tetragonal ScAg4Zn5 [P4/mmm] was studied in r²SCAN, where its distance to the convex hull equals 64 meV/atom, its cohesive energy E_c equals 2.39 eV atom⁻¹, its electronic density of states at the Fermi level N(E_F) equals 0.36 per eV per atom, its unenhanced Sommerfeld coefficient γ equals 8.5 mJ/(mol K²) and its density equals 8.30 g/cm^3.